{"compound": "tetragonal AgScCr2O8", "space_group": "I-4m2, #119", "system": "n-type carriers", "method": "r²SCAN+SOC", "remark": "The undoped crystal's own electrons and holes change the coefficient by 10 μV/K or more up to 10¹⁹ per cm³ at 900 K, and the second set's often at heavier doping and lower temperature too. Those values hang on the gap, and on giving electrons and holes the same relaxation time. r2SCAN usually makes a gap too narrow. HSE06 gives these bands a gap of 1.73 eV", "Seebeck coefficient at 900 K and a carrier concentration of 1e+18 cm⁻³ [uV/K]": -360, "Seebeck coefficient at 900 K and a carrier concentration of 1e+19 cm⁻³ [uV/K]": -464, "Seebeck coefficient at 900 K and a carrier concentration of 1e+20 cm⁻³ [uV/K]": -311, "Seebeck coefficient at 900 K and a carrier concentration of 1e+21 cm⁻³ [uV/K]": -147}
{"compound": "tetragonal SmRu2P2", "space_group": "I4/mmm, #139", "method": "r²SCAN", "B0 [GPa]": 153}
{"compound": "rhombohedral ScAl3Ge3", "space_group": "R-3, #148", "method": "r²SCAN", "remark": "metallic, and in good metals electrons carry most of the heat", "Pugh's ratio B/G": 1.58, "vl [km/s]": 5.65, "transverse sound velocity [km/s]": 3.31, "average sound velocity [km/s]": 3.67, "Debye temp. [K]": 400, "minimum phonon thermal conductivity [W/m-K]": 0.91}
{"compound": "Bi2ZnB2O7", "space_group": "Pba2", "method": "r²SCAN", "energy required to separate the solid into free neutral atoms [eV/atom]": 5.13}
{"compound": "rhombohedral Na2TaBiO6", "space_group": "R3, #146", "system": "biaxially strained by -1.6% in the (0001) plane", "method": "r²SCAN", "total energy per atom referenced to zero strain [meV per atom]": 4.770, "average in-plane stress (σxx + σyy)/2 (tensile > 0) [GPa]": -3.915}
{"compound": "tetragonal AcRhSiN", "space_group": "P4/nmm, #129", "method": "r²SCAN", "Ac 6d partial density of states at the Fermi level per eV per Ac atom": 0.36, "Ac 5f partial density of states at the Fermi level per eV per Ac atom": 0.067, "Rh 4d partial density of states at the Fermi level per eV per Rh atom": 0.24, "Si 3p partial density of states at the Fermi level per eV per Si atom": 0.17, "N 2p partial density of states at the Fermi level per eV per N atom": 0.14}
{"compound": "trigonal Ba3SeS2", "space_group": "P-3m1, #164", "method": "r²SCAN+rVV10", "Ba–S nearest-neighbor distance [Å]": 3.21, "Ba–Se nearest-neighbor distance [Å]": 3.28}
{"compound": "tetragonal TlGdCu2F8", "space_group": "I422, #97", "method": "r²SCAN+U", "magnitude of ms(Gd) with SOC [μB]": 6.86, "magnitude of ms(Cu) with SOC [μB]": 0.79, "total spin magnetic moment with spin-orbit coupling [μB per formula unit]": 8.97}
{"compound": "tetragonal Y2Pt9Bi", "space_group": "P4/mmm, #123", "method": "r²SCAN", "optical dielectric constant (real part, 633 nm)": 10, "imaginary relative permittivity (2nk) at 633 nm": 26}
{"compound": "Ca2Co2GaC", "space_group": "Immm", "method": "r²SCAN", "average QTAIM charge of Ca [e]": 1.39, "average QTAIM charge of Co [e]": -0.45, "average QTAIM charge of Ga [e]": -0.44, "average QTAIM charge of C [e]": -1.45}
{"compound": "hexagonal ZrAgIn", "space_group": "P-6m2, #187", "method": "r²SCAN", "Ag–In nearest-neighbor distance [Å]": 2.73, "Zr–Ag nearest-neighbor distance [Å]": 3.04, "Zr–In nearest-neighbor distance [Å]": 3.13}
{"compound": "cubic YPt3 (100)/tetragonal Ba2CaWO6 (001) interface", "method": "r²SCAN+rVV10", "shortest distance across the interface [Å]": 2.37, "interface dipole potential [eV]": 0.97}
{"compound": "MnPt0.75Rh0.25", "space_group": "P4/mmm, #123", "system": "random solid solution", "method": "r²SCAN", "mean Mn–Pt NN distance [Å]": 2.71, "mean Mn–Rh NN distance [Å]": 2.69, "mean nearest-neighbour Pt–Pt distance [Å]": 2.82, "mean Pt–Rh NN distance [Å]": 2.81, "mean nearest-neighbour Rh–Rh distance [Å]": 2.80}
{"compound": "hexagonal Ba2Mn2As2O", "space_group": "P63/mmc, #194", "method": "Meep, on r²SCAN+rVV10 with the gap of HSE06", "wire-grid polarizer extinction ratio at 365 nm [dB]": 24.6, "TM transmittance of the wire-grid polarizer at 365 nm [%]": 67}
{"compound": "monoclinic CrTcF6", "space_group": "C2/m, #12", "method": "r²SCAN+U", "conduction-band effective mass [m_e]": 1.20}
{"compound": "tetragonal Sc2MgAu3", "space_group": "P4/mmm, #123", "method": "r²SCAN", "width of the hyperbolic frequency range [eV]": 0.00, "mean ε2 over 800–2500 nm (interband only, no Drude term)": 28}